Computed values

Compound & Symmetry & Theory & Result \\
\hline
tetragonal Sc$_4$Ba$_4$AsP$_3$ & I4mm, #107 & DFT (PBEsol) & conventional cell volume (24 atoms) 738.7 Å³ \\
trigonal AlMn$_2$Ba$_2$F$_{11}$ & P3$_2$, #145 & r²SCAN+U & cell volume (Z = 3) 681.6 Å³ \\
trigonal TlScSe$_2$O$_8$ & P-3m1, #164 & DFT (r2SCAN) & unit cell volume (Z = 1) 206.3 Å³ \\
orthorhombic Rh$_5$Mo$_3$ & Amm2, #38 & rev-vdW-DF2 & unit cell volume 230.6 Å³; number of formula units Z 2 \\
orthorhombic PbEuBaP$_2$ & Cmc2$_1$, #36 & PBE+U & conventional cell volume 616.8 Å³; number of formula units Z 4 \\
tetragonal SiGe$_9$ & I-4m2, #119 & GFN1-xTB (tight binding) & unit cell volume 482.8 Å³; number of formula units Z 2 \\
AlSr2NbO6 & P4/mmm & DFT (PBEsol) & unit-cell volume 119.5 Å³; number of atoms in the cell 10 \\
TiW3 & Cmmm & DFT (PBE) & unit cell volume 128.7 Å³; number of formula units Z 2; volume per atom 16.09 Å³ \\